orthorhombic RbVO₃ in Pbcm, at 300 kelvin by r2SCAN → cubic-to-harmonic force ratio in percent at classical thermal displacements 16
monoclinic ordered Hf₀.₅Zr₀.₅S₃ in Pm, at 300 kelvin by r2SCAN+rVV10 → cubic-to-harmonic force ratio in percent at classical thermal displacements 16, percent 4-phonon contribution to τ⁻¹ of heat-carrying phonons 9, 100 × κC/(κP + κC) 1
orthorhombic InAlS₃ in Cmc2₁, at 600 kelvin by r2SCAN+rVV10 → cubic-to-harmonic force ratio in percent at classical thermal displacements 25, percent 4-phonon contribution to τ⁻¹ of heat-carrying phonons 11, 100 × κC/(κP + κC) 6
beta-LuBO₃, at 300 kelvin by r2SCAN → cubic-to-harmonic force ratio in percent at classical thermal displacements 14, percent 4-phonon contribution to τ⁻¹ of heat-carrying phonons 5, 100 × κC/(κP + κC) 3
orthorhombic Mg₂MnO₄ in Cmmm, at 600 kelvin by r2SCAN+U → cubic-to-harmonic force ratio in percent at classical thermal displacements 19, percent 4-phonon contribution to τ⁻¹ of heat-carrying phonons 9, 100 × κC/(κP + κC) 5
Ba2PbO3 in P-1, at 300 K by r2SCAN → cubic-to-harmonic force ratio in percent at classical thermal displacements 20, percent 4-phonon contribution to τ⁻¹ of heat-carrying phonons 6, 100 × κC/(κP + κC) 13
triclinic ScSeS in P1̄, at 300 kelvin by r2SCAN → cubic-to-harmonic force ratio in percent at classical thermal displacements 18, percent 4-phonon contribution to τ⁻¹ of heat-carrying phonons 7, 100 × κC/(κP + κC) 6
monoclinic Ba₂Cu₂P₂Te₂O₁₃ in C2/c, at 300 kelvin by r2SCAN → cubic-to-harmonic force ratio in percent at classical thermal displacements 15, percent 4-phonon contribution to τ⁻¹ of heat-carrying phonons 19, 100 × κC/(κP + κC) 38
tetragonal KNaGdNbO₅ in P4/nmm, at 300 kelvin by r2SCAN → cubic-to-harmonic force ratio in percent at classical thermal displacements 16, percent 4-phonon contribution to τ⁻¹ of heat-carrying phonons 14, 100 × κC/(κP + κC) 17
beta-CuB₄O₇, at 600 kelvin by r2SCAN → cubic-to-harmonic force ratio in percent at classical thermal displacements 14, percent 4-phonon contribution to τ⁻¹ of heat-carrying phonons 7, 100 × κC/(κP + κC) 8
cubic Ac₂Zr₂O₇ in Fd3̄m, at 300 kelvin by r2SCAN → cubic-to-harmonic force ratio in percent at classical thermal displacements 14, percent 4-phonon contribution to τ⁻¹ of heat-carrying phonons 13, 100 × κC/(κP + κC) 19
cubic Ba₂MgSeO₆ in Fm3̄m, at 600 kelvin by r2SCAN → cubic-to-harmonic force ratio in percent at classical thermal displacements 19, percent 4-phonon contribution to τ⁻¹ of heat-carrying phonons 15, 100 × κC/(κP + κC) 10